crystal; space group; functional; volume-normalized absorption cross section of a small nanosphere in water (400–700 nm) [μm²/μm³]; volume-normalized absorption cross section of a small nanosphere in water (700–1350 nm) [μm²/μm³]
AgZn; I4_1/amd, No. 141; r²SCAN; 15; 2.1
Y5AuTe4; I4/m, No. 87; r2SCAN+rVV10; 19; 10
Ca3Mg3In2; P-62m, No. 189; r²SCAN; 31; 4.6
YPt4Au8; I4/mmm; r²SCAN; 18; 5.5
BaCa2Mg2; P4/mbm, No. 127; r²SCAN; 39; 6.9
Y3RuAl3Si2; P-62m, No. 189; r²SCAN; 9.8; 4.0
Au3ZnGa2; Pmmn, No. 59; r²SCAN; 9.9; 3.1
Ca6Ir2Ag; Immm, No. 71; r²SCAN; 28; 6.8
FeCo2Ir; P4/mmm, No. 123; r²SCAN; 12; 3.7
Zr2Pt9Bi; P4/mmm, No. 123; r²SCAN; 7.6; 2.4
BaInGa2Ge; Imm2, No. 44; r²SCAN; 11; 4.2
ZrRh2Zn; P4/mmm, No. 123; r²SCAN; 13; 4.5
FeCo5; Cmmm, No. 65; r²SCAN; 15; 5.0
Mg3Pd2Ga4; C2/m, No. 12; r²SCAN; 14; 4.4
MgNbRhZn; F-43m, No. 216; r²SCAN; 14; 1.7
Ba2AuZn4Ge3; P-4m2, No. 115; r²SCAN; 13; 6.8
ScIr6Si4; P-6m2, No. 187; r²SCAN; 12; 4.4
La4ZnGeO; Cmcm, No. 63; r²SCAN; 22; 5.9
Sc3Zr2Cu3; Immm, No. 71; r²SCAN; 20; 6.1
Y3Ru2Ag; P4/mmm; r²SCAN; 21; 6.2
BaMg9Au2; I4_1/amd, No. 141; r²SCAN; 15; 3.5
Ca2Pd2Si; C2/c, No. 15; r²SCAN; 27; 4.7
PtAu5; C2/m, No. 12; r²SCAN; 23; 4.2
RhZn2Ge; P63/mmc; r²SCAN; 13; 5.2
Pt3Cu8; C2/m; r²SCAN; 19; 4.3
Ca2GaBiAs; P2_1/m, No. 11; r2SCAN+rVV10; 10; 3.3
La3AgAl3Ge2; P-62m, No. 189; r²SCAN; 12; 3.7
Ca3Pd7As4; C2/m, No. 12; r²SCAN; 20; 7.6
TaFeNi2; P4/mmm; r²SCAN; 8.5; 3.2
Sc2Fe3Rh; P6_3/mmc, No. 194; r²SCAN; 15; 4.0
CsPa2O6; Fd-3m, No. 227; r²SCAN; 3.9; 13
CaAg; Pnma, No. 62; r²SCAN; 42; 4.9